| Crystal | Symmetry | System | Theory | Remark | Result |
|---|---|---|---|---|---|
| CoNiSi2 | P21/m | 2 + 2 superlattice | PBEsol+DMFT | - | electronic heat capacity coefficient γ 7.916 mJ/(mol K²) |
| o-silicon phosphide (SiP) | - | - | r2SCAN+rVV10 | - | isochoric heat capacity (50 K) 5.4 J/(mol K); isochoric heat capacity (100 K) 16.0 J/(mol K); isochoric heat capacity (200 K) 32.0 J/(mol K); isochoric heat capacity (298 K) 40.0 J/(mol K); isochoric heat capacity (600 K) 47.0 J/(mol K); isochoric heat capacity (1000 K) 48.8 J/(mol K) |
| Ti5CuBi3 | P63/mcm | - | DFT-r2SCAN | - | energy above hull 16 meV/atom; cohesive energy 4.01 eV/atom; states at Fermi level 0.55 per eV per atom; unenhanced Sommerfeld coefficient 11.70 mJ/(mol K²); density 9.18 g/cm³; formation energy with spin-orbit coupling -0.180 eV/atom |
| NiV2O6 | P-1 | - | r2SCAN+U | - | isochoric heat capacity (50 K) 16.2 J/(mol K); isochoric heat capacity (100 K) 59.4 J/(mol K); isochoric heat capacity (200 K) 126.0 J/(mol K); isochoric heat capacity (298 K) 161.1 J/(mol K); isochoric heat capacity (600 K) 202.5 J/(mol K); isochoric heat capacity (1000 K) 216.0 J/(mol K) |
| Zr2FeIn | P4/mmm | (110) surface, 4.4 Å film | PBEsol+DMFT | - | electronic heat capacity coefficient γ 11.416 mJ/(mol K²) |
| AlTa<sub>6</sub>W<sub>5</sub> | Immm | - | DFT-r2SCAN | - | energy above hull 36 meV/atom; cohesive energy 7.72 eV/atom; states at Fermi level 0.63 per eV per atom; unenhanced Sommerfeld coefficient 17.6 mJ/(mol K²); density 16.73 g/cm³; formation energy with spin-orbit coupling -0.125 eV/atom |
| Mn2FeCoAl8 | I4/mmm | - | PBEsol+DMFT | - | electronic heat capacity coefficient γ 72.78 mJ/(mol K²) |
| Ti3TlC | Pm-3m | - | PBEsol+DMFT | - | electronic heat capacity coefficient γ 12.280 mJ/(mol K²) |
| BaFeGa<sub>2</sub>Zn | P4/mmm | - | DFT-r2SCAN | - | energy above hull 132 meV/atom; cohesive energy 3.02 eV/atom; states at Fermi level 0.14 per eV per atom; unenhanced Sommerfeld coefficient 1.60 mJ/(mol K²); density 6.11 g/cm³ |
| GaSbV<sub>6</sub> | Pm-3 | - | DFT-r2SCAN | - | energy above hull 47 meV/atom; cohesive energy 4.41 eV/atom; states at Fermi level 1.24 per eV per atom; unenhanced Sommerfeld coefficient 23.36 mJ/(mol K²); density 7.26 g/cm³; formation energy with spin-orbit coupling -0.230 eV/atom |
| AsGeIr<sub>2</sub>La | P4/nmm | - | DFT-r2SCAN | - | energy above hull 0.0 meV/atom; cohesive energy 5.89 eV/atom; states at Fermi level 0.34 per eV per atom; unenhanced Sommerfeld coefficient 4.05 mJ/(mol K²); density 11.87 g/cm³; formation energy with spin-orbit coupling -0.895 eV/atom |
| CaCo<sub>8</sub>Sn<sub>4</sub>Sr | I422 | - | PBEsol+DMFT | - | electronic heat capacity coefficient γ 152.9 mJ/(mol K²) |
| Ge<sub>6</sub>MgNi<sub>4</sub> | I-42m | - | DFT-r2SCAN | - | energy above hull 120 meV/atom; cohesive energy 4.09 eV/atom; states at Fermi level 0.44 per eV per atom; unenhanced Sommerfeld coefficient 11.6 mJ/(mol K²); density 6.89 g/cm³ |
| Ir<sub>3</sub>La<sub>2</sub>NiP<sub>4</sub> | P-4m2 | shear strain of +3.6% between the [110] and [001] directions | PBEsol+DMFT | doubtful: the cells may differ in a second way, such as a distortion that only some of them made, so their differences needn't come from the stated change | electronic heat capacity coefficient γ 13.12 mJ/(mol K²) |
| SrCaAg6 | Pmm2 | - | DFT-r2SCAN | - | energy above hull 62 meV/atom; cohesive energy 2.81 eV/atom; states at Fermi level 0.36 per eV per atom; unenhanced Sommerfeld coefficient 6.80 mJ/(mol K²); density 7.07 g/cm³ |
| MoTa<sub>2</sub>Zn | P4/mmm | - | DFT-r2SCAN | - | energy above hull 74 meV/atom; cohesive energy 5.85 eV/atom; states at Fermi level 0.31 per eV per atom; unenhanced Sommerfeld coefficient 2.92 mJ/(mol K²); density 13.32 g/cm³; formation energy with spin-orbit coupling -0.105 eV/atom |
| Fe<sub>2</sub>S<sub>6</sub>Y | P-31m | - | PBEsol+DMFT | - | electronic heat capacity coefficient γ 30.816 mJ/(mol K²) |
| Bi<sub>3</sub>GePd<sub>4</sub>Sr<sub>2</sub> | P-4m2 | - | DFT-r2SCAN | - | energy above hull 68 meV/atom; cohesive energy 3.68 eV/atom; states at Fermi level 0.52 per eV per atom; unenhanced Sommerfeld coefficient 12.2 mJ/(mol K²); density 8.94 g/cm³; formation energy with spin-orbit coupling -0.574 eV/atom |
| B<sub>2</sub>Co<sub>2</sub>LaO<sub>3</sub>Y<sub>2</sub> | I4/mmm | (001) plane strained biaxially by -0.5% | PBEsol+DMFT | - | electronic heat capacity coefficient γ 7.36 mJ/(mol K²) |
| CoGa<sub>5</sub>Ir<sub>6</sub>(001) surface | Immm | 6.4-Å-thick slab | PBEsol+DMFT | - | electronic heat capacity coefficient γ 31.24 mJ/(mol K²) |
| Cu<sub>4</sub>FeSc<sub>5</sub> | P4/mmm | - | DFT-r2SCAN | - | energy above hull 49 meV/atom; cohesive energy 4.23 eV/atom; states at Fermi level 0.82 per eV per atom; unenhanced Sommerfeld coefficient 19.2 mJ/(mol K²); density 5.25 g/cm³ |
| AuNi<sub>4</sub> | R-3m | 2 GPa | PBEsol+DMFT | - | electronic heat capacity coefficient γ 127.30 mJ/(mol K²) |
| GaIr<sub>2</sub>Ni<sub>4</sub>Si | P-4m2 | - | DFT-r2SCAN | - | energy above hull 45 meV/atom; cohesive energy 5.36 eV/atom; states at Fermi level 0.88 per eV per atom; unenhanced Sommerfeld coefficient 16.56 mJ/(mol K²); density 12.36 g/cm³; formation energy with spin-orbit coupling -0.308 eV/atom |
| Cu<sub>2</sub>O<sub>4</sub>Sc | C2/c | - | DFT-r2SCAN | - | vibrational entropy (50 K) 4.2 J/(mol K); vibrational entropy (100 K) 23.1 J/(mol K); vibrational entropy (200 K) 73.5 J/(mol K); vibrational entropy (298 K) 121.1 J/(mol K); vibrational entropy (600 K) 225.4 J/(mol K); vibrational entropy (1000 K) 310.1 J/(mol K) |